Simulation summary

Formula  Symmetry  Method  Result
HfTiFe2Ir2Al2  No. 115  r2SCAN  (Vxx − Vyy)/Vzz at the Hf site 0.00; EFG tensor eigenvalue Vzz for Ti 0.047 ×10²¹ V/m²; (Vxx − Vyy)/Vzz at the Ti site 0.00
HfZr2Au4Sn4  No. 121  r2SCAN  (Vxx − Vyy)/Vzz at the Hf site 0.00; EFG tensor eigenvalue Vzz for Zr -0.39 ×10²¹ V/m²; (Vxx − Vyy)/Vzz at the Zr site 0.00